{"formula": "Hg2BeTe3", "sg": "Cmc21", "case": "Co on Hg's site", "xc": "hybrid DFT (HSE06)", "acceptor level (0/−1) above E_v [eV]": 1.11, "acceptor level (0/−1) below E_c [eV]": 0.11}
{"formula": "Au3RhHf2", "sg": "P4mm", "xc": "DFT (r2SCAN)", "median phonon energy weighted by contribution to the resistivity at 77 K [meV]": 6.8}